{"formula": "K2SiF6(110) (Fm-3m) grown on CuGaSe2(110) (I-42d)", "xc": "r²SCAN+rVV10 with HSE06 band edges", "valence offset (film less substrate) [eV]": -5.46, "conduction offset (film less substrate) [eV]": 3.38}
{"formula": "AlGaN2(010) (Pmc21) [wurtzite (10-10)] grown on V2O5(001) (P21/m)", "xc": "r²SCAN+rVV10 with HSE06 band edges", "valence offset (film less substrate) [eV]": 1.26, "conduction offset (film less substrate) [eV]": 2.82}
{"formula": "F-43m GaP(110) on F-43m BeS(110)", "xc": "r²SCAN+rVV10 with HSE06 band edges", "valence offset (film less substrate) [eV]": 1.52, "conduction offset (film less substrate) [eV]": -0.350}
{"formula": "TbVO4(110) (I41/amd) grown on Ca2Si(100) (Pnma)", "xc": "r²SCAN+rVV10 with HSE06 band edges", "remark": "4f levels left out", "valence offset (film less substrate) [eV]": -4.31, "conduction offset (film less substrate) [eV]": -0.53}
{"formula": "Rb2Te(111) (Fm-3m) grown on Th3N4(0001) (R-3m)", "xc": "r²SCAN+rVV10 with HSE06 band edges", "valence offset (film less substrate) [eV]": -0.206, "conduction offset (film less substrate) [eV]": 0.0797}
{"formula": "Si(100) (Fd-3m) grown on SrTiO3(100) (Pm-3m)", "measured": "the interface of Si with SrTiO3: valence band offset 2 eV (Si's edge is the higher, film, epitaxial SrTiO3 on n-type Si(001), XPS), conduction band offset 0 eV (in size, photoemission)", "xc": "r²SCAN+rVV10 with HSE06 band edges", "valence offset (film less substrate) [eV]": 2.42, "conduction offset (film less substrate) [eV]": 0.204}
{"formula": "AlInP2(100) (P-4m2) [zincblende (110)] grown on ZnSe(110) (F-43m)", "xc": "r²SCAN+rVV10 with HSE06 band edges", "remark": "not checked against measurements", "valence offset (film less substrate) [eV]": 0.48, "conduction offset (film less substrate) [eV]": 0.32}
{"formula": "HfO2(001) (P42/nmc) grown on ZnSe(100) (F-43m)", "xc": "r²SCAN+rVV10 with HSE06 band edges", "valence offset (film less substrate) [eV]": -3.66, "conduction offset (film less substrate) [eV]": 0.30}
{"formula": "Cmc21 Si2N2O(100) on Cm ScAl3N4(010) [wurtzite (11-20)]", "xc": "r²SCAN+rVV10 with HSE06 band edges", "valence offset (film less substrate) [eV]": -1.57, "conduction offset (film less substrate) [eV]": 0.04}
{"formula": "BiOCl(001) (P4/nmm) grown on Sr2NI(11-20) (R-3m)", "xc": "r²SCAN+rVV10 with HSE06 band edges", "valence offset (film less substrate) [eV]": -3.21, "conduction offset (film less substrate) [eV]": -2.65}
{"formula": "F-43m GaAs(100) on P-4m2 AlInP2(001) [zincblende (100)], fit 4", "measured": "the interface of GaAs with In0.5Al0.5P: valence band offset 0.62 eV (GaAs's edge is the higher), conduction band offset 0.31 eV (In0.5Al0.5P's edge is the higher)", "xc": "HSE", "remark": "not checked against measurements", "valence offset (film less substrate) [eV]": 0.68, "conduction offset (film less substrate) [eV]": -0.17}
{"formula": "InP(110) (F-43m) grown on InGaAs2(112) (P-4m2) [zincblende (110)], lattice match 2", "xc": "r²SCAN+rVV10 with dielectric-dependent hybrid r²SCAN band edges", "remark": "not checked against measurements", "valence offset (film less substrate) [eV]": -0.49, "conduction offset (film less substrate) [eV]": 0.45}